Task: estimate the r2SCAN+rVV10 result for β-MoTe2(001) deposited on ReO3-type ScF3(110).
Answer: shortest interatomic distance across the interface 2.94 Å and dipole-induced potential shift at the interface -1.34 eV

Q: What does r2SCAN+rVV10 give for La6 S1 Sb5 (C2/m)?
A: The enthalpy of formation is -1.66 eV/atom.

In the lab, BaO (Fm-3m) shows a C44 of 34.4 GPa (cubic, single crystal, 298 K).
Q: What does AM05 give for NaCl-type BaO?
A: The C33 is 125 GPa, the C44 is 35.3 GPa and the C66 is 35.3 GPa.

Q: What does r2SCAN give for Ag2 F23 K3 Zr4 (P21/c)?
A: The hole effective mass at 3° from [101] is 26 m₀.

Q: What does r2SCAN+rVV10 give for Br2 Cs2 F4 Pt1 (I4/mmm)?
A: The V/N is 23.2 Å3/atom.

Task: estimate the r2SCAN result for Ga2 Hf1 Ir3 (P4/mmm).
Answer: reflectivity (450 nm) 46 %, reflectivity (550 nm) 49 %, reflectivity (633 nm) 46 % and reflectivity (650 nm) 45 %

Task: estimate the r2SCAN result for Ag1 Ba3 Zn3 (C2/m).
Answer: compression modulus 23 GPa

Task: estimate the r2SCAN+rVV10 result for h-BN (P63/mmc) (+1% uniaxial strain along [11-20], other dimensions held).
Answer: lowest optical-branch frequency at the BZ center (negative for an imaginary mode) 53.89 cm^-1

Task: estimate the r2SCAN result for Sn1 Ti3 (Fm-3m).
Answer: elastic shear modulus 44 GPa and modulus of elasticity 116 GPa

Experiment gives unstrained La1 Lu1 O3 (perovskite, Pnma) an optical gap of 5.6 eV.
Q: What does LAK give for La1 Lu1 O3 (Pnma) (-3.6% biaxial strain in (100), no Poisson relaxation)?
A: The theoretical band-gap energy is 4.92 eV.

Q: What does r2SCAN give for Al4 Co2 Fe1 (I4/mmm)?
A: The net magnetization is 0.03 μB/atom.

Q: What does r2SCAN+rVV10 shifted to the HSE06 gap give for Cl6 Cs1 Pu1 (C2/m)?
A: The theoretical absorption threshold measured from the band-gap energy is 0.24 eV, the direct optical absorption onset E_onset at 10 μm⁻¹ is 2.91 eV, the α_direct at λ = 589 nm is 0.00 per μm and the ideal solar cell efficiency for a 0.5 μm thick absorber with direct absorption only is 13.0 %.